Simulation summary

Ti2CoNiPt2Al2 (space group #115) / r2SCAN + spin-orbit coupling / magnetic anisotropy constant: 0.10 MJ/m³ / magnetic anisotropy energy: 0.072 meV per magnetic atom
CuMnSbS4 (space group #74) / r2SCAN + spin-orbit coupling / magnetic anisotropy constant: 0.26 MJ/m³ / magnetic anisotropy energy: 0.22 meV per magnetic atom / magnetic anisotropy field: 2.0 T / magnetic hardness parameter: 1.71 / bound on the energy product: 22 kJ/m³ / spin magnetisation: 0.33 T